Computed values

Formula & Symmetry & Case & Theory & Remark & Result \\
\hline
interface of β-(AlxGa1−x)2O3 (x = 0.75) with β-Al1.25In0.25Ga0.5O3, pseudomorphic on β-Al1.5Ga0.5O3(010) & - & - & a dielectric-dependent hybrid+SOC & this method failed a lab check: barrier for holes & VBO (β-Al1.5Ga0.5O3 relative to β-Al1.25In0.25Ga0.5O3) 0.016 eV \\
Ca3Ni2Zn2P4 & P-3m1, no. 164 & - & DFT (r2SCAN) & - & density of electronic states at εF 0.35 per eV per atom \\
ZrNb2Al5 & I4/mmm, no. 139 & - & DFT (r2SCAN) & - & real part of the relative permittivity at 633 nm 4.5; imaginary part of the dielectric constant at a wavelength of 633 nm 24 \\
Sr3SbBO3 & P63/mmc & N on O's site & r2SCAN, against HSE06's band edges & - & EA − EV of the dopant 0.87 eV; ionization energy of the deepest defect level, measured from the nearer band edge 0.87 eV \\
CaSi/Si(111), with interfacial Ba & - & - & r2SCAN with HSE06 band edges & this method failed its lab check & n-type barrier height 0.71 eV; p-type barrier height 0.41 eV \\
Mg2SiSe4 & I-42m & at 600 K & r2SCAN+rVV10 & - & κL,a 1.8 W m⁻¹ K⁻¹; phonon thermal conductivity along b 1.8 W m⁻¹ K⁻¹; lattice part of the thermal conductivity along c 2.5 W m⁻¹ K⁻¹ \\
ScI2Br & Immm, no. 71 & - & r2SCAN+rVV10 & - & hole effective mass along [010] 0.66 m₀; hole effective mass along the c axis 0.88 m₀; a-axis hole effective mass 1.4 m₀ \\
ScMgRhGa & F-43m, no. 216 & - & DFT (r2SCAN) & - & imaginary dielectric function ε2 (interband only) at 3 eV 9.0; imaginary dielectric function ε2 (interband only) at 5 eV 8.8 \\